DFT results

- AlB2-type HfB2 (P6/mmm): r²SCAN with spin–orbit coupling (remark: The undoped crystal's own electrons and holes change the coefficient by 10 μV/K or more up to 10²¹ per cm³ at 300 K, up to 10²¹ at 600 K and up to 10²¹ at 900 K, and the second set's often at heavier doping and lower temperature too. Those values, of which some even have their sign reversed, hang on the overlap, and on giving electrons and holes the same relaxation time. r2SCAN can close a real gap. HSE06 gives these bands no gap) intrinsic S at 300 K -11 μV/K, intrinsic S at 600 K -22 μV/K, intrinsic S at 900 K -32 μV/K
- Rb2NaVSe4 (Fddd, No. 70): r2SCAN r²SCAN energy gap without spin-orbit interaction 1.49 eV
- HfTiSnO6 (P42nm, No. 102), at 600 K: r2SCAN lattice contribution to the thermal conductivity parallel to a 4.1 W/mK, lattice thermal conductivity κl in the b direction 4.1 W/mK, lattice thermal conductivity along the c axis 4.2 W/mK
- ZnSe (zinc selenide) (P63mc, No. 186): r²SCAN+rVV10 ρ_calc 5.34 g cm⁻³, energy relative to competing phases -493 meV per atom, cohesive energy Ec 3.02 eV per atom [observed: ZnSe (F-43m): density 5.26 g/cm³ (theoretical density), cohesive energy 2.58 eV per atom]